We ran r2SCAN on orthorhombic Zr3O3N2 in Cmcm, No. 63 (at 600 K) and found that its cutoff frequency for 50% of the phonon heat transport is 71 cm-1 and its cutoff frequency for 90% of the phonon heat transport is 235 cm-1.
We ran r2SCAN on Mg3ZnO4 in Cmmm (at 300 K) and found that its cutoff frequency for 50% of the phonon heat transport is 88 cm-1 and its cutoff frequency for 90% of the phonon heat transport is 368 cm-1.
When tetragonal Zn3CoAl8O16 in P-4m2, No. 115 (at 600 K) is calculated with r2SCAN+U, the cutoff frequency for 50% of the phonon heat transport is 102 cm-1 and the cutoff frequency for 90% of the phonon heat transport is 330 cm-1.
When tetragonal Ag2CuPTe4 in I-4, No. 82 (at 300 K) is calculated with r2SCAN+rVV10, the cutoff frequency for 50% of the phonon heat transport is 27 cm-1 and the cutoff frequency for 90% of the phonon heat transport is 90 cm-1.